First-principles data

According to DFT-r2SCAN, FrKN₄ (francium potassium nitride) [No. 141] has a formation energy relative to the convex hull of 7 meV/atom, a total density of states (TDOS) at EF of 0.48 per eV per atom, an unrenormalised electronic heat capacity coefficient of 6.72 mJ/(mol K²), a density ρ of 3.77 g/cc and a ΔHf (incl. SOC) of -0.175 eV atom⁻¹. At the r2SCAN+rVV10 level, SnSbSe₃ [No. 11] shows a formation energy relative to the convex hull of 45 meV/atom, a cohesive energy (E_coh) of 3.20 eV atom⁻¹, a total density of states (TDOS) at EF of 0.47 per eV per atom, an unrenormalised electronic heat capacity coefficient of 5.55 mJ/(mol K²), a density ρ of 5.93 g/cc and a ΔHf (incl. SOC) of -0.320 eV atom⁻¹. At the DFT-r2SCAN level, intermetallic HfZrNi₁₀ [No. 47] shows a formation energy relative to the convex hull of 48 meV/atom, a cohesive energy (E_coh) of 5.15 eV atom⁻¹, a total density of states (TDOS) at EF of 0.80 per eV per atom, an unrenormalised electronic heat capacity coefficient of 22.6 mJ/(mol K²), a density ρ of 9.54 g/cc and a ΔHf (incl. SOC) of -0.269 eV atom⁻¹. At the first-order quasi-harmonic phonons in HSE06 (with r2SCAN's k-mesh correction) level, GeSi₂N₄ [No. 11] shows an average linear thermal expansion coefficient at 300 K (HSE06) of 1.1 ×10⁻⁶ K⁻¹, a mean linear thermal expansion coefficient from 300 to 1000 K calculated with HSE06 of 2.5 ×10⁻⁶ K⁻¹, a Grüneisen γ (300 K, HSE06) of 0.37, a thermal pressure coefficient γV at 300 K calculated with HSE06 of 0.78 MPa/K, a HSE06 bulk modulus (Reuss average) at 300 K of 233.3 GPa and a specific heat at constant pressure at 300 K calculated with HSE06 of 98.7 J/(mol K). At the r2SCAN+rVV10 level, Rb₂YPaSe₄ (rubidium yttrium protactinium selenide) [No. 10] shows a formation energy relative to the convex hull of 30 meV/atom, a cohesive energy (E_coh) of 4.74 eV atom⁻¹, a total density of states (TDOS) at EF of 0.43 per eV per atom, an unrenormalised electronic heat capacity coefficient of 8.16 mJ/(mol K²), a density ρ of 5.47 g/cc and a ΔHf (incl. SOC) of -1.771 eV atom⁻¹. According to PBEsol+DMFT at 600 K with a fixed double counting, Cr₂B₃ (chromium boride) [No. 63] has a proportion of states on the magnetic ions at the poorer edge of the DMFT band gap, defined as 0 if the gap is absent or set by a broad band of 0.00 % and an electronic heat capacity coefficient by DMFT of 14.90 mJ/(mol K²). According to r2SCAN+rVV10, Se₄₅As₁₉Si₁₈Te₁₈ glass (remark: a learned potential made the glass) has a phonon entropy Sph (T = 300 K) of 4.74 k_B per atom and an E_ZPE of 31.9 meV/atom. According to r2SCAN+rVV10, Sn₂SeS [No. 11] has an entropy of lattice vibrations at 50 K of 29.6 J/(mol K), an entropy of lattice vibrations at 100 K of 71.2 J/(mol K), an entropy of lattice vibrations at 200 K of 129.2 J/(mol K), an entropy of lattice vibrations at 298 K of 166.8 J/(mol K), an entropy of lattice vibrations at 600 K of 235.2 J/(mol K) and an entropy of lattice vibrations at 1000 K of 286.0 J/(mol K).